Calculated properties

[r²SCAN] Hf2ZrTiN4 [C2/m], +2% uniaxial strain along [100]: near-Fermi-level density of states (DOS, window half-width ≈ 0.2 eV) = 0.353 states/eV per atom, E_strain = 4.934 meV per atom, uniaxial stress (tension positive) = 7.186 GPa